First-principles data

When rhombohedral Bi1 Fe2 O6 Ti1 (space group R3) is calculated with GGA-PBE, the unit cell volume (hexagonal axes, Z = 3) is 353.7 Å³.
We ran HSE on Sn2PbTeO4Br2 (space group Amm2) and found that its unit cell volume (Z = 2) is 399.4 Å³.
When VWCo2Ge2 (space group Pmn21) is calculated with r²SCAN, the cell volume V is 154.3 Å³ and the number of formula units Z is 2.
When tetragonal Cu2 F1 P1 S4 Sn1 (space group I$\bar{4}$) is calculated with r²SCAN+rVV10, the cell volume V is 2690 Å³, the number of atoms in the cell is 144 and the volume per atom is 18.68 Å³.
We ran r²SCAN on zinc-blende ZnS (space group F-43m) and found that its cell volume V is 156.4 Å³, its number of formula units Z is 4 and its volume per atom is 19.54 Å³.
When monoclinic Ca4 S1 Se4 Sr2 Te1 (space group C2) is calculated with r²SCAN, the cell volume V (24 atoms) is 676.9 Å³.
When orthorhombic As2 Au1 (space group Pbcn) is calculated with r²SCAN, the volume of the conventional unit cell is 545.5 Å³, the number of atoms in the cell is 24 and the volume per atom is 22.73 Å³.
We ran PET-OMat-S (machine-learned potential) on monoclinic Al2 B1 Ga1 N4 (space group Pm) and found that its unit cell volume (Z = 1) is 77.26 Å³.
We ran r²SCAN on cubic Co1 Hf1 Mn1 Nb1 (space group F$\bar{4}$3m) and found that its unit-cell volume is 239.5 Å³ and its number of formula units Z is 4.
When orthorhombic Bi1 F3 Fr2 H3 Rb1 (space group Fmm2) is calculated with HSE, the unit cell volume (40 atoms) is 991.2 Å³ and the volume per atom is 24.78 Å³.
We ran GGA-PBEsol on cubic Al8 Fe1 Ru3 Ti4 (space group P$\bar{4}$3m) and found that its unit cell volume is 223.6 Å³, its number of formula units Z is 1 and its volume per atom is 13.98 Å³.
When tetragonal Sb1 Sn5 Te4 (space group I4/mmm) is calculated with r²SCAN+rVV10, the conventional cell volume (20 atoms) is 618.0 Å³.
When cubic Co3 W1 (space group Pm$\bar{3}$n) is calculated with PET-OMat-S (machine-learned potential), the volume of the unit cell is 96.50 Å³, the number of formula units Z is 2 and the volume per atom is 12.06 Å³.
We ran r²SCAN+rVV10 on orthorhombic Ba2 F4 Na2 Te1 (space group Cmmm) and found that its conventional cell volume (Z = 2) is 367.7 Å³ and its volume per atom is 20.43 Å³.
We ran PET-OMAD-S (machine-learned potential) on tetragonal Cu1 Rb1 Te1 (space group P4/nmm) and found that its conventional cell volume is 169.6 Å³, its number of formula units Z is 2 and its volume per atom is 28.26 Å³.
We ran GGA-PBE on chalcopyrite MgSiN$_{2}$ and found that its unit cell volume (16 atoms) is 172.7 Å³.
When 1T-TaSe$_{2}$ is calculated with r²SCAN+D3(BJ), the conventional cell volume is 65.91 Å³, the number of formula units Z is 1 and the volume per atom is 21.97 Å³.
When Ta3WRe2C (space group Fd-3m) is calculated with r²SCAN, the unit cell volume is 1693 Å³ and the number of atoms in the cell is 112.
We ran GGA-PBEsol on Bi2RuTiO6 (space group P4/mmm) and found that its volume of the conventional unit cell is 120.2 Å³, its number of formula units Z is 1 and its volume per atom is 12.02 Å³.
We ran r²SCAN on Y3Ta2N6 (space group I4/mmm) and found that its cell volume (Z = 2) is 302.1 Å³ and its volume per atom is 13.73 Å³.
When zincblende SiGe is calculated with WC, the unit-cell volume is 171.4 Å³ and the number of atoms in the cell is 8.
When Au3NO3Se (space group R3c) is calculated with r²SCAN, the conventional cell volume (hexagonal axes, Z = 6) is 757.9 Å³ and the volume per atom is 15.79 Å³.
We ran r²SCAN on tetragonal Ni1 Rh3 Zn4 (space group P4/mmm) and found that its unit cell volume (Z = 1) is 103.0 Å³.
When monoclinic Al3 As1 Ga2 Sb4 (space group Cm) is calculated with r²SCAN+D3(BJ)-ATM, the unit cell volume (20 atoms) is 550.9 Å³.